DFT results

CoCs2S2 (Ibam, No. 72) / r2SCAN+rVV10 / splitting between the top valence band and the next same-spin band: 0.00 eV
UMnSe3 (Cmcm, No. 63) / r²SCAN / splitting between the top valence band and the next same-spin band: 0.01 eV
Mo2VCsO8 (P-3m1, No. 164) / r2SCAN+U / splitting between the top valence band and the next same-spin band: 0.07 eV
CrSbPoO6 (P-31c, No. 163) / r2SCAN+U / splitting between the top valence band and the next same-spin band: 0.00 eV
Sr2IO5 (C2, No. 5) / r²SCAN / splitting between the top valence band and the next same-spin band: 1.11 eV
NiAu2(CN)8·8H2O (P-1, No. 2) / r2SCAN+rVV10 / splitting between the top valence band and the next same-spin band: 0.28 eV / depth of the opposite-spin valence-band top below the VBM: 0.21 eV
NbFr2Br5Cl (I4mm, No. 107) / r2SCAN+rVV10 / splitting between the top valence band and the next same-spin band: 1.57 eV
Ca3Cu2O4I2 (I4/mmm) / r2SCAN+rVV10 / splitting between the top valence band and the next same-spin band: 0.00 eV
Hg2Co2O2(SO4)2·H2O (Pbcm, No. 57) / r2SCAN+U / splitting between the top valence band and the next same-spin band: 0.00 eV
PtAuTeO6 (C2/c) / r²SCAN / splitting between the top valence band and the next same-spin band: 0.00 eV
CrVO3 (P1) / r2SCAN+U / splitting between the top valence band and the next same-spin band: 0.13 eV